First-principles data

## BaNbSbO6 (P-31c, trigonal), europium-for-barium substitution
r²SCAN with HSE06 band edges results
number of unpaired electrons in the +1 charge state: 6
number of unpaired electrons in the 0 charge state: 7

## CeHf3O8 (P-1, triclinic), cerium vacancy
r²SCAN with HSE06 band edges results
number of unpaired electrons in the -4 charge state: 0.00

## Sc11Nb3O24 (P1, triclinic), scandium-on-niobium antisite defect, 1a position with (x, y, z) = (0.75, 0.75, 0.75)
r²SCAN with HSE06 band edges results
remark: further charges may be stable
number of unpaired electrons in the 0 charge state: 0.00
number of unpaired electrons in the -1 charge state: 1
number of unpaired electrons in the -2 charge state: 0.00

## rhombohedral perovskite LaAlO3, nitrogen-for-oxygen substitution
r²SCAN with HSE06 band edges results
remark: further charges may be stable
number of unpaired electrons in the +3 charge state: 0.00
number of unpaired electrons in the +1 charge state: 2
number of unpaired electrons in the 0 charge state: 1
number of unpaired electrons in the -1 charge state: 0.00